Simulation summary

According to revTPSS, Cs2Cd2AsBi in P4mm has a unit-cell volume of 210.4 Å³ and a number of formula units Z of 1. At the hybrid DFT (HSE06) level, AuScS2 in R-3m shows a unit-cell volume (hexagonal axes) of 275.9 Å³ and a number of formula units Z of 3. According to DFT (PBE), Zr5Sn3Ge in P63/mcm has a unit-cell volume of 389.2 Å³ and a number of atoms in the cell of 18. At the DFT (r2SCAN) level, Ti4Ir2Si3Ge in Cm shows a unit-cell volume of 592.5 Å³ and a number of formula units Z of 4. According to DFT (r2SCAN), YCo2Ga3 in P6/mmm has a unit-cell volume (6 atoms) of 93.06 Å³. According to DFT (r2SCAN), CdTh2N2Se2 in P42/nmc has a unit-cell volume of 310.9 Å³ and a number of formula units Z of 2. At the DFT (r2SCAN) level, Hg3BeS4 in I-42m shows a unit-cell volume of 358.4 Å³ and a number of atoms in the cell of 16. According to DFT (r2SCAN), TbOsPO in P4/nmm has a unit-cell volume (Z = 2) of 126.1 Å³. According to SG4, SrCa3Rh6Zn2 in R3m has a unit-cell volume (hexagonal axes) of 637.2 Å³ and a number of atoms in the cell of 36. At the DFT (PBE) level, sodium zinc antimonide in P4/nmm shows a unit-cell volume of 149.1 Å³ and a number of formula units Z of 2. According to DFT (PBE), LuGaAlN3 in Imm2 has a unit-cell volume of 128.5 Å³ and a number of formula units Z of 2. According to TPSS, face-centered cubic platinum has a unit-cell volume (4 atoms) of 61.39 Å³ and a volume per atom of 15.35 Å³. According to SevenNet-0 (machine-learned potential), Ba2SrZr2PbO9 in P-3m1 has a unit-cell volume of 232.2 Å³ and a number of formula units Z of 1. At the PET-OMAD-S (machine-learned potential) level, Mg2Zn2SSe3 in Cm shows a unit-cell volume of 373.9 Å³, a number of formula units Z of 2 and a volume per atom of 23.37 Å³. According to r2SCANh, Sr8Ta15SbO48 in P1 has a unit-cell volume of 943.2 Å³, a number of formula units Z of 1 and a volume per atom of 13.10 Å³. At the rev-vdW-DF2 level, Ca2Al2S5 in P-3m1 shows a unit-cell volume (Z = 1) of 201.4 Å³. According to DFT (r2SCAN), La2Lu2S4TeSe in C2 has a unit-cell volume of 615.8 Å³, a number of atoms in the cell of 20 and a volume per atom of 30.79 Å³. According to DFT (r2SCAN), Mg2PtIn8 in P4/mmm has a unit-cell volume of 258.8 Å³ and a number of atoms in the cell of 11. At the DFT (r2SCAN) level, BeInAlS4 in I-4 shows a unit-cell volume of 293.7 Å³ and a number of formula units Z of 2. According to hybrid DFT (HSE06), Mg2Zn4S5Se in Pmm2 has a unit-cell volume of 206.6 Å³ and a number of atoms in the cell of 12. According to DFT (r2SCAN), NaCr3V2Se8 in C2/m has a unit-cell volume of 591.4 Å³ and a number of formula units Z of 2. At the DFT (r2SCAN) level, SrRhNi in Imma shows a unit-cell volume (Z = 4) of 212.6 Å³. At the DFT (PBEsol) level, Hf3Nb2Mo3N8 in Pm shows a unit-cell volume of 170.9 Å³ and a number of formula units Z of 1. At the DFT (PBEsol) level, Co5Ni2Si2Ge2 in P3m1 shows a unit-cell volume of 124.6 Å³, a number of formula units Z of 1 and a volume per atom of 11.33 Å³. According to DFT (r2SCAN), potassium sodium niobate in R3m has a unit-cell volume (hexagonal axes, 30 atoms) of 381.9 Å³. At the PET-OMat-S (machine-learned potential) level, Co3NiSi4 in R3 shows a unit-cell volume (hexagonal axes, Z = 3) of 263.0 Å³. According to DFT (r2SCAN), Y3Au8Al3 in C2/m has a unit-cell volume (Z = 2) of 547.4 Å³ and a volume per atom of 19.55 Å³. At the PET-OMat-S (machine-learned potential) level, Hf2NbGe2 in P4/mbm shows a unit-cell volume of 182.2 Å³ and a number of formula units Z of 2. According to HSE06+D3, manganese nitrate in Pa-3 has a unit-cell volume of 448.2 Å³ and a number of formula units Z of 4. According to DFT (r2SCAN), AlGaSb2O8 in P2 has a unit-cell volume of 123.4 Å³ and a number of formula units Z of 1. According to r2SCAN+rVV10, Au4Bi2S in Cmcm has a unit-cell volume (28 atoms) of 621.9 Å³ and a volume per atom of 22.21 Å³. At the PET-OMat-S (machine-learned potential) level, Rh5Pt4 in I4/mmm shows a unit-cell volume of 264.9 Å³ and a number of atoms in the cell of 18.